Simulation summary

## La2AuAg3 [Pmm2], at 1 GPa
r2SCAN results
lowest optical-branch frequency at the BZ center (negative for an imaginary mode): 52.24 cm^-1

## Ag<sub>7</sub>Au<sub>3</sub> [#12]
PET-OMAD-S (machine-learned potential) results
lowest optical-branch frequency at the BZ center (negative for an imaginary mode): 60.57 cm^-1

## InAlSb2 [P-4m2]
LDA results
lowest optical-branch frequency at the BZ center (negative for an imaginary mode): 36.65 cm^-1

## infinite-layer CuO<sub>2</sub>Sr [#123], (001) biaxial strain, ε = -0.8%
optPBE-vdW results
lowest optical-branch frequency at the BZ center (negative for an imaginary mode): 142.2 cm^-1

## ordered In<sub>0.5</sub>Ga<sub>0.25</sub>Al<sub>0.25</sub>P<sub>0.75</sub>Sb<sub>0.25</sub> [#8], (001) biaxial strain, ε = +1%
r2SCAN results
lowest optical-branch frequency at the BZ center (negative for an imaginary mode): 62.97 cm^-1

## ordered RuAl<sub>0.5</sub>Ga<sub>0.5</sub> [#123]
LDA results
lowest optical-branch frequency at the BZ center (negative for an imaginary mode): 95.83 cm^-1

## ordered Ta<sub>0.5</sub>Nb<sub>0.5</sub>C [#12]
PET-OMAD-S (machine-learned potential) results
lowest optical-branch frequency at the BZ center (negative for an imaginary mode): 141.1 cm^-1

## Ta<sub>4</sub>W<sub>5</sub> [#139]
EAM (force field) results
lowest optical-branch frequency at the BZ center (negative for an imaginary mode): 84.80 cm^-1